Within r2SCAN with HSE06 band edges, a substitutional Cr impurity at the Ga site (Cr(Ga)) in Ga4SnO7 (gallium tin oxide) (#31) (4b site (0.24, 0.68, 0.02), under growth conditions most favorable to the defect) (remark: further charges may be stable) is found to have a formation energy with Fermi level in mid gap of 1.08 eV.

Within r2SCAN+rVV10 with HSE06 band edges, a Sb antisite on the Ga site (Sb(Ga)) in GaAl2Sb3 (gallium aluminum antimonide) (#9) (under the most favorable growth conditions for the defect) (remark: further charges may be stable) is found to have a formation energy with Fermi level in mid gap of 1.76 eV.

Within r2SCAN with HSE06 band edges, a substitutional Li impurity at the Cd site (Li(Cd)) in Mg2CdZnS4 (magnesium cadmium zinc sulfide) (#121) (under the most favorable growth conditions for the defect) (remark: further charges may be stable) is found to have a formation energy with Fermi level in mid gap of 0.29 eV.

A Sn antisite on the Ba site (Sn(Ba)) in Ba3Sn2O7 (barium tin oxide) (#139) (4e site at (0, 0, 0.19), most favorable growth conditions for the defect) was studied in r2SCAN with HSE06 band edges (remark: further charges may be stable), where its formation energy with Fermi level in mid gap equals 1.27 eV.

Se vacancy in InGa3Se4 (P63mc) (site 2b at 1/3 2/3 0.46, in the growth that favours it most) was studied in r2SCAN+rVV10 with HSE06 band edges (remark: further charges may be stable), where its formation energy with Fermi level in mid gap equals 0.42 eV.

A substitutional N impurity at the O site (N(O)) in SrGa2Si2O8 (#14) (4e site at (0.27, 0.64, 0.01), most favorable growth conditions for the defect) was studied in r2SCAN with HSE06 band edges, where its formation energy with Fermi level in mid gap equals 2.56 eV.

A Mo antisite on the Te site (Mo(Te)) in MgMoTeO6 (#18) (under the most favorable growth conditions for the defect) was studied in r2SCAN+rVV10 with HSE06 band edges (remark: further charges may be stable), where its formation energy with Fermi level in mid gap equals 1.90 eV.

S vacancy in CuZn3InS5 (P1) (site 1a at 0.37 0.2 0.4, in the growth that favours it most) was studied in r2SCAN with HSE06 band edges (remark: further charges may be stable), where its formation energy with Fermi level in mid gap equals 2.48 eV.

Within r2SCAN with HSE06 band edges, Mg on La's site in La2O2(SO4) (C2/c) (in the growth that favours it most) is found to have a formation energy with Fermi level in mid gap of 0.54 eV.

Interstitial Se (Se(i)) in Mo2Se3S (#156) (under the most favorable growth conditions for the defect) was studied in r2SCAN+rVV10 with HSE06 band edges, where its formation energy with Fermi level in mid gap equals 3.73 eV.

A substitutional C impurity at the Sb site (C(Sb)) in KSb (potassium antimonide) (#14) (4e site at (0.32, 0.6, 0.29), most favorable growth conditions for the defect) was studied in r2SCAN+rVV10 with HSE06 band edges, where its formation energy with Fermi level in mid gap equals 3.70 eV.

A Se antisite on the Te site (Se(Te)) in Cd4TeSe3 (#215) (under the most favorable growth conditions for the defect) was studied in r2SCAN+rVV10 with HSE06 band edges, where its formation energy with Fermi level in mid gap equals -0.07 eV.